First-principles data

C9H9ClCuN5 (P-1) / r2SCAN+rVV10 / elastic constant C44: 31.6 GPa / elastic constant C55: 9.8 GPa / elastic constant C66: 5.8 GPa / elastic constant C14: -6.7 GPa / elastic constant C15: -0.2 GPa / elastic constant C16: 1.3 GPa
Y5P4Te (Immm) / r2SCAN / worst-axis ρ0λ: 53.9 ×10⁻¹⁶ Ω m²
akimotoite (magnesium metasilicate), under uniaxial strain of +3% in the [0001] direction / SOGGA / theoretical minimum direct energy gap: 5.872 eV [measured: unstrained MgSiO3 (enstatite, Pbca): band gap 8.8 eV (300 K, normal-incidence specular reflectance)]
Ba3SSe2 (P-3m1) / LDA / θD from elastic constants: 232.8 K
LiYCl4 (C2/m), +1% uniaxial strain along [010] / HSE06+BSE / binding energy of the first direct exciton: 1.235 eV / index of refraction n at a wavelength of 589 nm accounting for electron-hole attraction: 1.880
Pt6Zn5Al (Immm) / r2SCAN / lightness in the CIE L*a*b* color space: 79 / a*: 1 / colour coordinate b*: 5 / CIELAB chroma C*: 5
ScCdGaAl (Pmmm) / SevenNet-l3i5 (machine-learned potential) / bulk modulus: 73 GPa
IrCu2Zn8 (Immm) / r2SCAN / closest Cu–Zn contact distance: 2.50 angstrom / closest Ir–Zn contact distance: 2.57 angstrom / smallest zinc–zinc separation d_min: 2.62 angstrom
Hf2TiVO8 (Pmm2), under 1.5 GPa pressure / PBEsol / V/N: 12 Å^3/atom
Ba3In2O6 (I4/mmm), (001) surface, ending in O over Ba / r2SCAN / O surface-atom displacement along the outward normal, referenced to the slab center: -0.02 angstrom
Tl4GeBr6 (P4/mnc) / r2SCAN+rVV10 / 6s orbital population per Tl atom (occupied states): 1.9 / occupied Tl 6s band centre relative to the VBM: -3.90 eV / 6p orbital population per Tl atom (occupied states): 0.9 / 4s orbital population per Ge atom (occupied states): 2.0 / occupied Ge 4s band centre relative to the VBM: -6.02 eV / 4p orbital population per Ge atom (occupied states): 1.6
CsTaF3 (Pm-3m), on the lattice of CsVF3 / GAM (remark: doubtful: a missing or small moment may come from starting with too little spin, or none) / density of electronic states g(E) within roughly 0.4 eV on either side of the Fermi level: 0.979 states/eV per atom